Simulation summary

CaPb2WO6 in C2/m by r2SCAN meta-GGA => unit cell volume (20 atoms) 284.1 Å³, volume per atom 14.20 Å³
NiAs-type magnesium telluride by SevenNet-0 (machine-learned potential) => cell volume V 108.0 Å³, number of atoms in the cell 4
cadmium tin nitride in No. 160 by PBE+D3(BJ) => conventional cell volume (hexagonal axes, 12 atoms) 192.0 Å³, volume per atom 16.00 Å³
Na2ThBr5Cl in Cm by rVV10 => unit cell volume (18 atoms) 578.6 Å³
CaYPt2Ga in No. 44 by HSE06 hybrid DFT => unit cell volume (10 atoms) 209.6 Å³, volume per atom 20.96 Å³
YAgSi in P-62m by PET-OMat-S (machine-learned potential) => conventional cell volume (Z = 3) 181.1 Å³, volume per atom 20.12 Å³
chalcopyrite zinc silicon nitride by HISS => unit cell volume 161.3 Å³, number of formula units Z 4
NaRbO2 in No. 44 by MS-PBEl => unit cell volume 169.0 Å³, number of formula units Z 2
C2H7N in P21/c by r²SCAN+rVV10 => unit cell volume 293.6 Å³, number of formula units Z 4
Ca6N2SbAs in Fm-3m by DFT (PBE) => conventional cell volume (40 atoms) 897.9 Å³
Ti2CoP in P21/m by r2SCAN meta-GGA => cell volume 110.3 Å³, number of formula units Z 2
SrCa2As2 in No. 164 by DFT (PBEsol) => volume of the unit cell 148.3 Å³, number of formula units Z 1